- RuIrPtCu (P3m1, trigonal): DFT-PBEsol intrinsic resistivity at 300 K 14 μΩ·cm
- YCu$_2$Be$_2$Al (Cmmm, orthorhombic): DFT (r2SCAN) intrinsic resistivity at 300 K 14 μΩ·cm
- L21-TiNi$_2$Al: DFT-PBEsol intrinsic resistivity at 300 K 45 μΩ·cm
- YCdGe (I4/mmm, tetragonal): DFT (r2SCAN) intrinsic resistivity at 300 K 18 μΩ·cm